r²SCAN predicts that Ca4PtAg2 (R-3m) has a platinum 5d occupation number per atom of 9.5, a DOS-weighted average of E − EF over occupied Pt 5d states of -2.91 eV, a silver 4d occupation number per atom of 9.9 and a DOS-weighted average of E − EF over occupied Ag 4d states of -5.30 eV. rev-vdW-DF2 predicts that Sb4Se4TeS (P2/m) ((001) biaxial strain, ε = -1.5%) has a lowest zone-center optical phonon frequency (negative if imaginary) of 22.09 1/cm. r2SCAN+rVV10 predicts that monoclinic germanium monoarsenide (C2/m) (calculated at 300 K) has a lattice contribution to the thermal conductivity of 14 W/m·K, a lattice thermal conductivity κl in the absence of isotopic disorder of 15 W/m·K, a lattice thermal conductivity at a grain size of 100 nm of 6.8 W/m·K, a thermal diffusivity of the lattice of 8.9 mm²/s, a constant-volume heat capacity of 1.63 MJ/(m³ K) and a heat-capacity-weighted anharmonic phonon linewidth as a percentage of frequency of 0.44. r2SCAN shifted to the HSE06 gap gives La5O4(SeO3)2Br3 (C2/m) a refractive index at 589 nm at 33° to the c axis of 1.94, a RI at 589 nm (along b) of 2.00 and an index of refraction at 589 nm along a principal axis tilted 29° from a of 2.03.